DFT results

rhombohedral Co<sub>5</sub>Si<sub>9</sub>P (space group R3m) by r2SCAN => unit cell volume (hexagonal axes, Z = 3) 560.7 Å³
orthorhombic Nb<sub>5</sub>Bi (space group Cmmm) by r2SCAN => unit cell volume (12 atoms) 228.2 Å³
orthorhombic Ti<sub>4</sub>SiAl<sub>3</sub> (space group Cmmm) by PET-OMAD-S (machine-learned potential) => unit cell volume (Z = 2) 244.1 Å³
triclinic TiFeRuO<sub>5</sub> (space group P-1) by PBE+U => unit cell volume (16 atoms) 181.8 Å³
orthorhombic LaCrN<sub>2</sub> (space group Cmce) by r2SCAN => unit cell volume 448.6 Å³, number of formula units Z 8
CrIr6Ti (space group P4/mmm) by rMS-RPBEl => unit cell volume 110.7 Å³, number of formula units Z 1
δ-Al<sub>3</sub>Ni<sub>2</sub> by SevenNet-0 (machine-learned potential) => unit cell volume 68.89 Å³, number of formula units Z 1
Mg5LaY4 (space group P4/mmm) by PET-OMAD-S (machine-learned potential) => unit cell volume 272.1 Å³, number of formula units Z 1, volume per atom 27.21 Å³
trigonal CaAu<sub>2</sub>Se<sub>2</sub> (space group P-3m1) by PBEsol => unit cell volume (Z = 1) 117.1 Å³
KLaHf2O6 (space group Pmm2) by PBE => unit cell volume 141.1 Å³, number of formula units Z 1
rhombohedral HgSnBi<sub>2</sub> (space group R3m) by PBEsol => unit cell volume (hexagonal axes) 451.0 Å³, number of formula units Z 3
orthorhombic Ag<sub>2</sub>SnTe<sub>3</sub> (space group Fdd2) by PET-OMat-S (machine-learned potential) => unit cell volume 3308 Å³, number of atoms in the cell 96